DFT results

Compound & Symmetry & Functional & Remark & Total magnetic moment per formula unit [μB] \\
\hline
F6PdZr & R-3 & r2SCAN meta-GGA & - & 0.00 \\
FeCo2Ni & I4/mmm & GGA-PBE & another spin order may be lower & 6.50 \\
Ga2LaP3 & I-4m2 & r2SCAN+rVV10 & - & 0.00 \\
BeOsSi & I4mm & r2SCAN meta-GGA & - & 0.00 \\
FeInMnV & F-43m & MS-PBEl & doubtful; another spin order may be lower & 4.28 \\
Li2RuSc3 & P4/mmm & r2SCAN+rVV10 & doubtful; another spin order may be lower & 0.94 \\
As5Ca3InW & P6_3mc & r2SCAN meta-GGA & - & 0.00 \\
Ba2ScUO6 & Fm-3m & r2SCAN+U & the magnetic order is undecided & 1.0 \\
GeSrZn & P6_3/mmc & r2SCAN+rVV10 & - & 0.00 \\
CeK3O9U2 & P3m1 & r2SCAN+U & - & 1.00 \\
CuGdMg14Se16 & Fmm2 & r2SCAN meta-GGA & the magnetic order is undecided & 7.00 \\
F6IrZn & R-3 & r2SCAN+rVV10 & - & 1.00 \\
AgPt2V & P4/mmm & r2SCAN meta-GGA & - & 0.00 \\
Cd2P2SeSr2 & R-3m & r2SCAN meta-GGA & - & 0.00 \\
PSe15Zn16 & Cm & r2SCANh & - & 0.00 \\
MnRu3Si4Y2 & C222 & r2SCAN+rVV10 & another spin order may be lower & 2.58 \\